First-principles data

formula, space group, case, functional, D_calc [g/cm3], lattice strain Δd/d0 of the (0001) planes [%]
Pb7Bi2, P-31m, -1.6% biaxial strain parallel to (0001), r2SCAN, 11.17, 1.512